Calculations on cubic silver molybdate with r2SCAN yield a cell volume (Z = 8) of 803.6 Å³ and a volume per atom of 14.35 Å³. With PBEsol, we obtain for Cs1 F3 Ge1 [R3c] a unit cell volume (hexagonal axes) of 625.9 Å³ and a number of formula units Z of 6. With SevenNet-l3i5 (machine-learned potential), we obtain for Ca1 Li2 Mn3 O8 [R3̄m] a cell volume V (hexagonal axes) of 503.0 Å³ and a number of atoms in the cell of 42. Calculations on copper(I) nitride [P6₃22] with r2SCAN yield a conventional cell volume of 86.52 Å³ and a number of formula units Z of 2. With LDA, we obtain for calcium sulfate [Pmn2₁] a unit cell volume (Z = 2) of 145.1 Å³ and a volume per atom of 12.09 Å³. Calculations on K1 Pt2 Sn1 [P6₃/mmc] with r2SCAN yield a unit-cell volume of 216.1 Å³, a number of atoms in the cell of 8 and a volume per atom of 27.01 Å³. Calculations on ZrTiN [C2/m] with PBEsol yield a cell volume V (12 atoms) of 168.4 Å³ and a volume per atom of 14.03 Å³. With r²SCAN+D3(BJ), we obtain for ZrTi3Se8 [R-3m] a unit cell volume (hexagonal axes) of 844.3 Å³ and a number of formula units Z of 3. With MACE-MPA-0 (machine-learned potential), we obtain for Se2 Sn1 Sr1 [Cm] a conventional cell volume (8 atoms) of 241.1 Å³ and a volume per atom of 30.14 Å³. Calculations on Cd6 S2 Se3 Te1 [P31m] with PBEsol yield a unit cell volume (12 atoms) of 333.8 Å³. Calculations on Bi3 Ga1 Pb1 Zn1 [Imm2] with r²SCAN+rVV10 yield a unit cell volume (12 atoms) of 410.4 Å³. With PBE, we obtain for PtNiAl2 [Pmn21] a cell volume V of 112.5 Å³ and a number of formula units Z of 2. Calculations on CsCl-type LaCd with PET-OMAD-S (machine-learned potential) yield a unit cell volume (Z = 1) of 58.08 Å³ and a volume per atom of 29.04 Å³. With SevenNet-l3i5 (machine-learned potential), we obtain for double perovskite MgPb₂TeO₆ [Fm3̄m] a cell volume of 526.5 Å³ and a number of atoms in the cell of 40. Calculations on Ag1 As1 Hg1 S3 [Cc] with PBE yield a unit-cell volume of 567.2 Å³, a number of atoms in the cell of 24 and a volume per atom of 23.63 Å³. With r²SCAN+U, we obtain for Rb2KCoF6 [C2/m] a unit cell volume of 343.0 Å³ and a number of formula units Z of 2.